{"compound": "Sr2Cr3O8", "space_group": "P-1", "system": "at 600 K", "method": "r²SCAN+U", "lattice thermal conductivity within one 100 nm grain (a) [W/(m K)]": 3.4, "lattice thermal conductivity within one 100 nm grain (b) [W/(m K)]": 3.0, "lattice thermal conductivity within one 100 nm grain (c) [W/(m K)]": 2.5}
{"compound": "CaIr(BO3)2", "space_group": "R-3", "system": "at 300 K", "method": "DFT (r2SCAN)", "lattice thermal conductivity within one 100 nm grain (a) [W/(m K)]": 9.3, "lattice thermal conductivity within one 100 nm grain (b) [W/(m K)]": 9.3, "lattice thermal conductivity within one 100 nm grain (c) [W/(m K)]": 3.4}
{"compound": "Be1 Cd1 P4 Sn2", "space_group": "I4̄", "system": "at a temperature of 300 K", "method": "DFT (r2SCAN)", "lattice thermal conductivity within one 100 nm grain (a) [W/(m K)]": 6.0, "lattice thermal conductivity within one 100 nm grain (b) [W/(m K)]": 6.0, "lattice thermal conductivity within one 100 nm grain (c) [W/(m K)]": 4.6}
{"compound": "K1 Mn1 P1", "space_group": "P4/nmm", "system": "at a temperature of 600 K", "method": "DFT (r2SCAN)", "lattice thermal conductivity within one 100 nm grain (a) [W/(m K)]": 3.8, "lattice thermal conductivity within one 100 nm grain (b) [W/(m K)]": 3.8, "lattice thermal conductivity within one 100 nm grain (c) [W/(m K)]": 0.79}
{"compound": "Cu2 K1 O4 Y1", "space_group": "P4/mmm", "system": "at a temperature of 300 K", "method": "DFT (r2SCAN)", "lattice thermal conductivity within one 100 nm grain (a) [W/(m K)]": 8.4, "lattice thermal conductivity within one 100 nm grain (b) [W/(m K)]": 8.4, "lattice thermal conductivity within one 100 nm grain (c) [W/(m K)]": 1.7}
{"compound": "CrSnIrO6", "space_group": "P42nm", "system": "at 600 K", "method": "r²SCAN+U", "lattice thermal conductivity within one 100 nm grain (a) [W/(m K)]": 8.1, "lattice thermal conductivity within one 100 nm grain (b) [W/(m K)]": 8.1, "lattice thermal conductivity within one 100 nm grain (c) [W/(m K)]": 8.5}
{"compound": "calcium hafnium oxide", "space_group": "R3̄", "system": "at a temperature of 600 K", "method": "DFT (r2SCAN)", "lattice thermal conductivity within one 100 nm grain (a) [W/(m K)]": 3.7, "lattice thermal conductivity within one 100 nm grain (b) [W/(m K)]": 3.7, "lattice thermal conductivity within one 100 nm grain (c) [W/(m K)]": 2.6}
{"compound": "defect chalcopyrite CdAl₂Te₄", "space_group": "I4̄", "system": "at a temperature of 600 K", "method": "r²SCAN+rVV10", "lattice thermal conductivity within one 100 nm grain (a) [W/(m K)]": 1.1, "lattice thermal conductivity within one 100 nm grain (b) [W/(m K)]": 1.1, "lattice thermal conductivity within one 100 nm grain (c) [W/(m K)]": 1.2}
{"compound": "O5 P1 Sn1 V1", "space_group": "P1̄", "system": "at a temperature of 300 K", "method": "r²SCAN+U", "lattice thermal conductivity within one 100 nm grain (a) [W/(m K)]": 2.0, "lattice thermal conductivity within one 100 nm grain (b) [W/(m K)]": 2.3, "lattice thermal conductivity within one 100 nm grain (c) [W/(m K)]": 1.9}
{"compound": "RbIn3S5", "space_group": "P2/m", "system": "at 300 K", "method": "r²SCAN+rVV10", "lattice thermal conductivity within one 100 nm grain (a) [W/(m K)]": 0.45, "lattice thermal conductivity within one 100 nm grain (b) [W/(m K)]": 1.5, "lattice thermal conductivity within one 100 nm grain (c) [W/(m K)]": 0.43}
{"compound": "FeV2O6", "space_group": "C2/m", "system": "at 300 K", "method": "r²SCAN+U", "lattice thermal conductivity within one 100 nm grain (a) [W/(m K)]": 3.1, "lattice thermal conductivity within one 100 nm grain (b) [W/(m K)]": 6.1, "lattice thermal conductivity within one 100 nm grain (c) [W/(m K)]": 3.0}
{"compound": "Ce1 K1 Se4", "space_group": "P4/nbm", "system": "at a temperature of 300 K", "method": "r²SCAN+rVV10", "lattice thermal conductivity within one 100 nm grain (a) [W/(m K)]": 2.0, "lattice thermal conductivity within one 100 nm grain (b) [W/(m K)]": 2.0, "lattice thermal conductivity within one 100 nm grain (c) [W/(m K)]": 0.63}
{"compound": "NiInF6", "space_group": "P-1", "system": "at 300 K", "method": "r²SCAN+U", "lattice thermal conductivity within one 100 nm grain (a) [W/(m K)]": 3.3, "lattice thermal conductivity within one 100 nm grain (b) [W/(m K)]": 3.7, "lattice thermal conductivity within one 100 nm grain (c) [W/(m K)]": 4.0}
{"compound": "La3 O7 Sb1", "space_group": "Cmcm", "system": "at a temperature of 300 K", "method": "DFT (r2SCAN)", "lattice thermal conductivity within one 100 nm grain (a) [W/(m K)]": 1.6, "lattice thermal conductivity within one 100 nm grain (b) [W/(m K)]": 2.0, "lattice thermal conductivity within one 100 nm grain (c) [W/(m K)]": 2.9}
{"compound": "Er1 P2 Se6 Tl1", "space_group": "P2₁", "system": "at a temperature of 600 K", "method": "r²SCAN+rVV10", "lattice thermal conductivity within one 100 nm grain (a) [W/(m K)]": 0.40, "lattice thermal conductivity within one 100 nm grain (b) [W/(m K)]": 0.42, "lattice thermal conductivity within one 100 nm grain (c) [W/(m K)]": 0.25}
{"compound": "crednerite CuMnO₂", "system": "at a temperature of 600 K", "method": "r²SCAN+U", "lattice thermal conductivity within one 100 nm grain (a) [W/(m K)]": 3.0, "lattice thermal conductivity within one 100 nm grain (b) [W/(m K)]": 8.2, "lattice thermal conductivity within one 100 nm grain (c) [W/(m K)]": 8.3}
{"compound": "Ge1 Mn1 Se4", "space_group": "P2/m", "system": "at a temperature of 300 K", "method": "r²SCAN+rVV10", "remark": "metallic, and in good metals electrons carry most of the heat; the lattice part leaves out scattering by electrons, so may be too high", "lattice thermal conductivity within one 100 nm grain (a) [W/(m K)]": 8.2, "lattice thermal conductivity within one 100 nm grain (b) [W/(m K)]": 9.3, "lattice thermal conductivity within one 100 nm grain (c) [W/(m K)]": 1.6}
{"compound": "O12 Tm6 U1", "space_group": "R3̄", "system": "at a temperature of 300 K", "method": "DFT (r2SCAN)", "lattice thermal conductivity within one 100 nm grain (a) [W/(m K)]": 2.9, "lattice thermal conductivity within one 100 nm grain (b) [W/(m K)]": 2.9, "lattice thermal conductivity within one 100 nm grain (c) [W/(m K)]": 4.0}
{"compound": "Ba3 Ca2 Sr1 Te6", "space_group": "C2/m", "system": "at a temperature of 600 K", "method": "r²SCAN+rVV10", "lattice thermal conductivity within one 100 nm grain (a) [W/(m K)]": 1.6, "lattice thermal conductivity within one 100 nm grain (b) [W/(m K)]": 1.6, "lattice thermal conductivity within one 100 nm grain (c) [W/(m K)]": 1.6}
{"compound": "scheelite-type erbium vanadate", "system": "at a temperature of 600 K", "method": "DFT (r2SCAN)", "lattice thermal conductivity within one 100 nm grain (a) [W/(m K)]": 3.0, "lattice thermal conductivity within one 100 nm grain (b) [W/(m K)]": 3.0, "lattice thermal conductivity within one 100 nm grain (c) [W/(m K)]": 2.6}
{"compound": "Sr2CaRhO6", "space_group": "P21/c", "system": "at 300 K", "method": "DFT (r2SCAN)", "lattice thermal conductivity within one 100 nm grain (a) [W/(m K)]": 1.8, "lattice thermal conductivity within one 100 nm grain (b) [W/(m K)]": 1.8, "lattice thermal conductivity within one 100 nm grain (c) [W/(m K)]": 2.0}